TiIr2Al8 (No. 71) by r²SCAN → calculated band gap including spin-orbit coupling 0.00 eV
LaYPt4In2 (No. 187) by r²SCAN → bulk modulus K 120 GPa
C4H9Br3FMnN (No. 4) by r²SCAN+rVV10 → calculated bandgap 3.4 eV
Ba2Ni3O8 (No. 12) by r²SCAN+U (remark: without LO-TO splitting) → highest phonon wavenumber at q = 0 (without LO–TO splitting) 659 cm⁻¹
Sr2MgIr (No. 160) by r²SCAN+rVV10 → density of states at the Fermi level 0.65 per eV per atom
La4Ni3Cu (No. 25) by r²SCAN (remark: metallic, and in good metals electrons carry most of the heat) → bulk-to-shear modulus ratio 5.04, longitudinal wave velocity 3.07 km s⁻¹, transverse sound velocity 1.22 km s⁻¹, Debye-averaged speed of sound 1.38 km s⁻¹, Debye temp. 144 K, minimum lattice thermal conductivity κ_min 0.38 W/mK
Ta6Mo (R-3m) by r²SCAN → atomic volume 18 Å³/atom
Ag9GaAl2 (No. 123) by r²SCAN → Ag 4d partial density of states at the Fermi level per eV per Ag atom 0.050, Ga 4s partial density of states at the Fermi level per eV per Ga atom 0.094, Ga 4p partial density of states at the Fermi level per eV per Ga atom 0.57, Al 3p partial density of states at the Fermi level per eV per Al atom 0.53
SrRhPdSn2 (No. 119) by r²SCAN → absorption cross section per unit volume of a small sphere in water from 400 to 700 nm 25 μm²/μm³, absorption cross section per unit volume of a small sphere in water from 700 to 1350 nm 9.2 μm²/μm³
Li8Mn8Ga9SbTe24 (No. 119) by HSE (remark: the magnetic order is undecided) → largest site-resolved magnetic moment 4.50 Bohr magnetons, spontaneous magnetization 0.00 T, energy of the lowest non-ferromagnetic order relative to the ferromagnetic state -35 meV per magnetic atom
YMgGa6 (No. 123) by r²SCAN → elastic shear modulus 21.1 GPa, modulus of elasticity in tension 57.2 GPa, Poisson's ratio 0.36, ρ 6.00 g/cm^3, bulk modulus under hydrostatic loading 67.3 GPa, A^U 0.08
Sr2PtHfO6 (No. 225) by r²SCAN shifted to the HSE06 gap → static refractive index n(0) 2.12, ion-clamped dielectric constant 4.48, optical constant n at 589 nm 2.17, Abbe value 32, direct absorption onset at α = 1 μm⁻¹ 4.12 eV, calculated excess of the optical onset over the energy gap 0.38 eV